First-principles data

Compound	Symmetry	Functional	Remark	Result
VMnFe₄Si₂	R3̄m, #166	DFT (r2SCAN)	-	cell volume (hexagonal axes, 24 atoms) 259.0 Å³
Tl₂PBi	I4̄2d, #122	DFT (r2SCAN)	-	cell volume (16 atoms) 539.8 Å³
NbV₂O₆	P3̄1m, #162	DFT (r2SCAN)	-	unit-cell volume 92.43 Å³; number of atoms in the cell 9
lithium peroxide (LiO)	P6̄2m, #189	DFT (PBEsol)	-	unit-cell volume 96.57 Å³; number of atoms in the cell 12; volume per atom 8.048 Å³
GeSiO4	I-4	PET-OMAD-S (machine-learned potential)	-	volume of the conventional unit cell 185.6 Å³; number of formula units Z 2
jeppeite (K2Ti6O13)	C2/m	HSEsol	-	unit cell volume (Z = 2) 517.4 Å³
hexagonal tantalum disilicide	-	HSEsol	-	volume of the conventional unit cell 127.4 Å³; number of formula units Z 3
GaAlN₂	P3m1, #156	PET-MAD-S 1.6 (machine-learned potential)	-	volume of the unit cell 43.62 Å³; number of formula units Z 1
Sr3CaS4	Cmmm	DFT (r2SCAN)	-	cell volume V 423.5 Å³; number of formula units Z 2
Ag₃Rh₃Ir₆Al₄	Cm, #8	PET-OMAD-S (machine-learned potential)	-	unit-cell volume (32 atoms) 458.5 Å³; volume per atom 14.33 Å³
Mn8Ge	I4/mmm	r²SCAN+rVV10	-	volume of the unit cell 193.4 Å³; number of formula units Z 2
potassium tetrafluoroferrate(III) (KFeF₄)	I4₁/a, #88	r²SCAN+U	-	unit-cell volume (Z = 4) 377.0 Å³
Zr4BeC4	P3m1	DFT (r2SCAN)	-	conventional cell volume 110.2 Å³; number of atoms in the cell 9
Ti5HgB8	Pmmm	DFT (r2SCAN)	-	unit cell volume 138.5 Å³; number of atoms in the cell 14
Sc₂Rh₅B₄	Fmmm, #69	DFT (r2SCAN)	-	volume of the conventional unit cell 562.3 Å³; number of atoms in the cell 44
Ta₅Mo₂	C2/m, #12	vdW-DF3-opt2	-	unit cell volume 238.9 Å³; number of atoms in the cell 14
Sc₂GaN₃	P3̄m1, #164	DFT (PBE)	-	unit cell volume 65.67 Å³; number of formula units Z 1; volume per atom 10.95 Å³
Pb₅STe₄	I4/mmm, #139	DFT (PBE)	-	volume of the conventional unit cell 677.8 Å³; number of formula units Z 2; volume per atom 33.89 Å³
ordered CuIn₀.₅Ga₀.₅Se₂	I4̄2m, #121	hybrid DFT (HSE06)	-	unit cell volume 375.0 Å³; number of atoms in the cell 16
TiMoNiCo5	Pmm2	EAM (force field)	-	unit cell volume (Z = 1) 99.23 Å³
NiGe₄	R3̄m, #166	DFT (r2SCAN)	-	cell volume V (hexagonal axes) 572.4 Å³; number of formula units Z 6; volume per atom 19.08 Å³
BaSrRhO4	I4mm	DFT (r2SCAN)	-	cell volume (Z = 2) 202.3 Å³
CaBi2O6	P-31m	AM05	-	conventional cell volume (9 atoms) 135.0 Å³
ordered Cd₁.₅Hg₀.₅MnTe₃	P3m1, #156	DFT (PBEsol)	not the ground state	unit-cell volume (12 atoms) 394.4 Å³